Simulation summary

## CaCuBi [F-43m]
HSE06 results
calculated bandgap energy: 0.2 eV

## Ba6AsP3 [R3, #146]
HSE06 results
calculated bandgap energy: 1.4 eV